First-principles data

ThCr2Si2-type Ba-122 | PBE (remark: doubtful) | unit cell volume: 199.4 Å³ | number of atoms in the cell: 10
LaCeAl2O6 in R32 | r2SCAN | unit cell volume (hexagonal axes, 30 atoms): 324.6 Å³
CeRh2B2C in I4/mmm | r2SCAN | unit cell volume (12 atoms): 150.2 Å³
Ba3Sn3Bi4 in P21/m | r2SCAN | unit cell volume: 753.4 Å³ | number of formula units Z: 2
TaMo3Ge4Si4 in I4mm | PBE | unit cell volume (24 atoms): 354.2 Å³ | volume per atom: 14.76 Å³
magnesia (MgO) in Fm-3m | SCAN | unit cell volume: 74.27 Å³ | number of atoms in the cell: 8
L10 NiFe in P4/mmm | PBEsol | unit cell volume (Z = 1): 21.55 Å³ | volume per atom: 10.78 Å³
Au2Ga2Se3S in C2 | r2SCAN | unit cell volume: 383.7 Å³ | number of formula units Z: 2
Mg31CrO32 in P4/mmm | r²SCAN0 | unit cell volume: 585.6 Å³ | number of atoms in the cell: 64 | volume per atom: 9.150 Å³
Sr2SbCl in P4/mmm | PBEsol | unit cell volume (Z = 1): 134.1 Å³ | volume per atom: 33.52 Å³
LaMoN3 in Pmc21 | r²SCANh | unit cell volume (10 atoms): 136.9 Å³
Pb3Si5 in Amm2 | PBEsol | unit cell volume: 423.3 Å³ | number of formula units Z: 2
C11b Cr2Al in I4/mmm | r2SCAN | unit cell volume: 74.11 Å³ | number of atoms in the cell: 6
Sc6Cu4AlIn in I4/mmm | PET-OMat-S (machine-learned potential) | unit cell volume: 444.3 Å³ | number of formula units Z: 2
LaTiAl2O6 in P4/mmm | r2SCAN | unit cell volume: 100.6 Å³ | number of atoms in the cell: 10 | volume per atom: 10.06 Å³
NbRh2Al in P4/mmm | PBEsol | unit cell volume (4 atoms): 56.99 Å³